DFT results

With PBEsol+DMFT, we obtain for TiBiSe₂ in #187 a Sommerfeld coefficient γ of 12.660 mJ/(mol K²).
Calculations on the (101) surface of Ti3Pd2 in P4/mmm (5.6 Å film) with PBEsol+DMFT yield a Sommerfeld coefficient γ of 32.925 mJ/(mol K²).
Calculations on a (100)-cut slab of NiHfAs₂ (~10 Å thick, indexed on the ordered crystal's axes) with PBEsol+DMFT yield a Sommerfeld coefficient γ of 5.920 mJ/(mol K²).
Calculations on Co₂HfSi₂ in #139 ([100], [001] shear strain component = +2.4%) with PBEsol+DMFT yield a Sommerfeld coefficient γ of 7.620 mJ/(mol K²).
Calculations on MgLaMn2Al in I-4m2 with PBEsol+DMFT yield a Sommerfeld coefficient γ of 43.885 mJ/(mol K²).
Calculations on NbCoNi₂Al₄ in #123 with PBEsol+DMFT yield a Sommerfeld coefficient γ of 21.792 mJ/(mol K²).
Calculations on HfZrV₂C₃N in #10 with PBEsol+DMFT yield a Sommerfeld coefficient γ of 8.832 mJ/(mol K²).
Calculations on Co₂Pt₂PdNi in #99 (+1.5% isotropic strain within the (001) plane) with PBEsol+DMFT yield a Sommerfeld coefficient γ of 116.46 mJ/(mol K²).